At the r2SCAN+U level, SnV₅P₆O₂₄ (P1) shows a net magnetization of 0.08 Bohr magnetons per atom.
At the HSE level, a vacant B site in cristobalite-type boron phosphate (I4̄) shows a (3-/2-) triple acceptor level above the valence band of 4.64 eV and a (3-/2-) triple acceptor level below the conduction band of 4.88 eV.